Calculated properties

With r²SCAN, we obtain for orthorhombic NbPdPt (Cmcm) a states at the Fermi level of 0.47 per eV per atom.
Calculations on monoclinic CaNi₃ZnAl (P2/m) (-1.5% strain along [100], no Poisson relaxation) with PET-OMat-S (machine-learned potential) yield a lowest optical phonon at the zone centre (negative if imaginary) of 121.4 cm⁻¹.